orthorhombic IrPdSn₂ in Pmc2₁
functional: r2SCAN meta-GGA
ωp: 4.18 eV
square root of the mean-square Fermi velocity: 7.14 ×10⁵ m/s
ρ0λ product: 21.2 ×10⁻¹⁶ Ω m²
smallest principal plasma frequency: 3.28 eV
ωp,max: 5.14 eV
figure of merit ρλ along the optimal transport axis: 15.3 ×10⁻¹⁶ Ω m²

film of ScPtSb (110) on SnO₂ (110)
functional: r2SCAN+rVV10
work of interfacial separation: 1.53 J m⁻²
shortest nearest-neighbor distance across the interface: 2.07 Å
interface dipole potential step ΔV: -1.49 eV

tetragonal Ba₃Hf₂O₇ in I4/mmm
functional: r2SCAN meta-GGA
electron DOS effective mass: 1.5 mₑ
effective density of states in the conduction band at 300 K: 4.4e+19 per cm³
energy separation to the next conduction band: 0.00 eV
effective hole mass: 2.7 mₑ
hole density-of-states effective mass: 8.4 mₑ
hole effective density of states (Nv) at 300 K: 6.2e+20 per cm³

HfZn2Ga2 in Cmcm
functional: r2SCAN meta-GGA
spectral reflectance R(λ) at 450 nm: 54 %
spectral reflectance R(λ) at 550 nm: 54 %
spectral reflectance R(λ) at 633 nm: 55 %
spectral reflectance R(λ) at 650 nm: 55 %

tetragonal BePbZn₂S₄ in I4̄2m
functional: r2SCAN meta-GGA
atomic volume: 20.8 Å³/atom

monoclinic Ti₆Ir₅Zn in C2/m
functional: r2SCAN meta-GGA
D(EF): 0.42 per eV per atom

BN in P63/mmc, electrons
functional: HSE06 with spin–orbit coupling
Seebeck coefficient (1e+18 cm⁻³ doping, 600 K): -645 uV/K
Seebeck coefficient (1e+19 cm⁻³ doping, 600 K): -447 uV/K
Seebeck coefficient (1e+20 cm⁻³ doping, 600 K): -254 uV/K
Seebeck coefficient (1e+21 cm⁻³ doping, 600 K): -94 uV/K

Sr2SiSe4 in P21/m
functional: r2SCAN+rVV10
effective hole mass parallel to b: 0.32 mₑ
effective hole mass 18° away from the [101] direction: 2.0 mₑ
effective hole mass 5° away from the [101̄] direction: 4.4 mₑ

monoclinic Na₂RaFeV₂O₈ in C2/m
functional: r2SCAN+U
site-resolved magnetic moment (Fe): 3.46 Bohr magnetons
site-resolved magnetic moment (V): 0.04 Bohr magnetons

tetragonal Zn₄S₂SeTe in I4̄2m
functional: r2SCAN meta-GGA
lowest Γ-point phonon frequency excluding acoustic modes (imaginary reported as negative): 76.02 cm⁻¹
average high-frequency dielectric constant: 6.328
zero-frequency electronic refractive index (directional average): 2.515

trigonal RbMnTc₂O₈ in P3̄
functional: r2SCAN meta-GGA
manganese 3d density of states at the Fermi energy per eV per manganese atom: 0.42
technetium 4d density of states at the Fermi energy per eV per technetium atom: 1.35
oxygen 2p density of states at the Fermi energy per eV per oxygen atom: 0.28

tetragonal Ba₂CoPtN in P4/mmm, under 4 GPa
functional: r2SCAN+rVV10
atomic volume: 21.5 Å³/atom